Simulation summary

Q: What does HSE give for DyMgIn (space group P-62m)?
A: The intrinsic thermopower at 300 K is -11 μV/K, the intrinsic thermopower at 600 K is -21 μV/K and the intrinsic thermopower at 900 K is -26 μV/K.